First-principles data

crystal & space group & method & volume of the unit cell (Z = 2) [Å³] \\
\hline
LuSc2In2N5 & #44 & r2SCAN & 245.6 \\